Calculated properties

Within r²SCAN+SOC, SnS (space group Cmc21) is found to have a undoped Seebeck coefficient with scattering by density of states (600 K) of -487 μV/K and a undoped Seebeck coefficient with scattering by density of states (900 K) of -390 μV/K.

Within PET-OMAD-S (machine-learned potential), ordered ZnSe₀.₅Te₀.₅ (space group R-3m) is found to have a bulk modulus of 68 GPa.